According to LDA, 1T-PdSe2 [P-3m1] has a DOS within ~0.2 eV of EF of 0.404 states/eV per atom and an avg. Fermi velocity vF of 5.784 10⁵ m/s.
At the HSE06 level, N_P at the In0.5Al0.5P/In0.5Ga0.5P(001) interface (1.55×10¹⁴/cm²) shows a substitutional impurity energy on the phosphorus site in the bulk region of In0.5Ga0.5P, referenced to the principal interface site of 0.60 eV, an energy for P-site substitution in the second In0.5Al0.5P atomic layer with respect to the main interfacial site of 0.00 eV and a substitutional impurity energy on the phosphorus site in the bulk region of In0.5Al0.5P, referenced to the principal interface site of 0.00 eV.
According to HSE06, As2K2Si [Ibam, orthorhombic] has an optical dielectric constant of 5.49, a n of 2.34, a linear birefringence of 0.553, a below-gap reflectance of 0.161 and an electronic polarizability volume of 20.7 Å³ per formula unit.
At the r2SCAN+rVV10 with HSE06 band edges level, Fddd TiSi2(001) on P63/m Ba4Ta2O9(0001) (remark: this method failed a lab check: a barrier's change between two metals on one substrate) shows a Schottky barrier Φn of 4.65 eV and a Schottky barrier Φp of 0.95 eV.
At the r2SCAN level, Sr2Au3Ga4Ge [P-4m2] shows a mean atoms-in-molecules (AIM) charge on Sr of 1.43 e, a mean atoms-in-molecules (AIM) charge on Au of -1.17 e, a mean atoms-in-molecules (AIM) charge on Ga of 0.27 e and a mean atoms-in-molecules (AIM) charge on Ge of -0.42 e.
According to r2SCAN+rVV10, gamma-SeO2 [Pmc21] has a selenium phonon band centre of 232 cm-1 and an oxygen phonon band centre of 427 cm-1.
At the r2SCAN+rVV10 level, AgFr5O2Te [P4/mmm, tetragonal] shows a formation enthalpy of -1.1 eV atom⁻¹.
At the r2SCAN+rVV10 level, CsInB2N2 [R-3m] shows an elongation of the equilibrium crystal shape of 1 and an area fraction of the dominant facet family in the Wulff shape of 82 %.
According to r2SCAN, Sr2Rh [Pnma] has an electric field gradient (EFG) Vzz at rhodium nuclei of -2.33 ×10²¹ V/m² and an asymmetry parameter of the electric field gradient at Rh of 0.79.
At the HSE06 level, AsBe2PSr [I4mm, tetragonal] shows a calculated minimum vertical gap between the valence and conduction bands of 1.39 eV and a calculated Eg^SOC of 1.18 eV.
According to r2SCAN+rVV10, a CoS2 (100) [Pa-3]/ZrOS (100) [P213] stack has a minimum atom–atom distance between film and substrate of 2.14 Å and an interfacial dipole energy of -0.18 eV.
At the r2SCAN+D3(BJ) level, CoTaTe2 [P21/c, monoclinic] (at p = 6 GPa) shows a DOS within ~0.4 eV of EF of 0.669 states/eV per atom.
At the r2SCAN+rVV10 level, a neutral Ge-on-W antisite (next to 3 Ge and 7 Si) in GeMo2Si9W3 [Fmm2, orthorhombic] (supercell of 45 atoms) shows a DOS within ~0.4 eV of EF of 0.186 states/eV per atom.
At the r2SCAN level, Ag2F8PdRu [P-1, triclinic] shows an E_hull of 36 meV atom⁻¹, a crystal binding energy relative to isolated atoms of 3.50 eV atom⁻¹ and a density ρ of 5.48 g/cm3.
At the r2SCAN level, Tc2TiW [Fm-3m, cubic] shows an Ep,mid/Ep,max of the three principal plasma energies of 1, a fraction of incident solar radiation absorbed by a flat surface of 39 %, a daylight transmittance at a film thickness of 200 nm of 0.00 %, a localized surface plasmon resonance quality factor −ε1/ε2 at 555 nm of 0.00, a reflectance R at λ = 555 nm of 59 % and an absolute reflectance anisotropy between polarizations at 555 nm of 0 points.
According to r2SCAN, Au2La2Zn3 [C2/m, monoclinic] has a g(EF) of 0.51 per eV per atom.
At the r2SCAN+rVV10 shifted to the HSE06 gap level, BaCaAuBi [F-43m] shows an absorption coefficient at 589 nm from direct transitions of 46 per μm and an ideal solar cell efficiency for a 0.5 μm thick absorber with direct absorption only of 15.1 %.
At the PBEsol+SOC level, IrMnNiTa [Pmmm, orthorhombic] shows a calculated energy band gap of 0.0 eV.
At the Boltzmann equation in r2SCAN level, InS6Y3 [Cmc21, orthorhombic] shows a relative coherence contribution to the lattice thermal conductivity at 300 K (BTE, r2SCAN) of 8.44 %, a ratio of κL in the most conductive direction to that in the least conductive at 300 K (Boltzmann transport, r²SCAN) of 1.52, a smallest principal value of the lattice thermal conductivity tensor at 300 K calculated with the r²SCAN functional of 2.21 W m-1 K-1, a mean relative spectral width of the phonon modes at 300 K from Boltzmann transport theory at the r²SCAN level of 1.68 % and an isotropic average of the lattice thermal conductivity tensor at 300 K (Boltzmann transport, r2SCAN meta-GGA) of 2.85 W m-1 K-1.
At the r2SCAN+rVV10 level, amorphous silver-indium-selenium (22 at.% Ag, 7 at.% In and 71 at.% Se) (remark: a learned potential made the glass) shows a density ρ of 5.715 g/cm3, a tensile modulus of 26.631 GPa, a mean coordination number ⟨r⟩ of 3.530, a bond length (mean) of 2.619 Å and a formation energy E_f of -0.062 eV atom⁻¹.
According to r2SCAN, MnNi9Sn2 [P4/mmm, tetragonal] has a C11 of 259 GPa, a C12 of 145 GPa, a C13 of 147 GPa, a C33 of 253 GPa, a C44 of 115 GPa and a C66 of 115 GPa.
According to r2SCAN, Ni3Sn [P63/mmc] (+0.8% biaxial strain in the (0001) plane) has a DOS within ~0.2 eV of EF of 0.580 states/eV per atom, an energy difference ΔE with respect to the unstrained lattice of 1.661 meV atom⁻¹ and a mean biaxial stress (tension positive) of 2.586 GPa.
At the r2SCAN level, O6Ta3Y [P63/mcm, hexagonal] shows a net spin moment of 0.0 μB per atom.
At the HSE06 level, Sc6WO12 [R-3] shows an a-axis lattice thermal conductivity at 300 K (BTE, HSE06) of 5.23 W m-1 K-1, a HSE06-BTE κl ∥ b at 300 K of 5.23 W m-1 K-1, a κL,c (300 K, BTE, HSE06) of 6.73 W m-1 K-1, a cutoff MFP giving half of the total lattice thermal conductivity at 300 K by the BTE with the HSE06 hybrid functional of 47.7 nm, a mean lattice contribution to the thermal conductivity at 300 K with all elements monoisotopic (Boltzmann equation, HSE06) of 5.74 W m-1 K-1 and a four-phonon scattering fraction for heat-carrying phonons at 300 K (BTE, HSE06) of 6.7 %.
According to r2SCAN+rVV10, CaCl4Mg [I41/a, tetragonal] has a density ρ of 2.42 g/cm3, a formation energy ΔEcp relative to the most competing phases of 46 meV atom⁻¹ and a crystal binding energy relative to isolated atoms of 4.00 eV atom⁻¹.
According to r2SCAN, BeS4Zn3 [I-42m, tetragonal] has a volume of 18 Å3/atom.
At the PET-MAD-S 1.6 (machine-learned potential) level, zinc-blende ZnSe [F-43m] (-1% biaxial strain in the (110) plane) shows an energy difference ΔE with respect to the unstrained lattice of 1.733 meV atom⁻¹ and a mean biaxial stress (tension positive) of -1.225 GPa.
At the HSE06 level, CdO3Zn2 [Cc, monoclinic] shows a formation enthalpy of -1.3 eV atom⁻¹.
According to r2SCAN+U+rVV10, Al2Cl8Cr [Pca21, orthorhombic] has a bulk modulus divided by modulus of rigidity of 1.61, a longitudinal sound velocity vL of 3.03 km/s, a speed of sound (transverse waves) of 1.77 km/s, an average sound speed v_avg of 1.96 km/s, a ΘD of 198 K and a minimal lattice thermal conductivity (k_min) of 0.42 W m-1 K-1.
According to r2SCAN, CMo4Ta [P4/nmm, tetragonal] has a density ρ of 11.20 g/cm3, a formation energy ΔEcp relative to the most competing phases of 13 meV atom⁻¹, a crystal binding energy relative to isolated atoms of 6.57 eV atom⁻¹ and a N(EF) of 0.50 per eV per atom.
According to r2SCAN+U+rVV10, CrSiF6·4H2O [P21/c, monoclinic] has an rms displacement of F along the a axis at 298 K of 0.161 Å, a root mean square displacement (RMSD) of F along the crystallographic b axis at 298 K of 0.139 Å and a √⟨u_c²⟩ of F at 298 K of 0.143 Å.
At the r2SCAN level, CsGaO4Si [P63, hexagonal] shows an in-plane (ab) electron effective mass of 0.44 m₀ and an effective electron mass in the c direction of 0.46 m₀.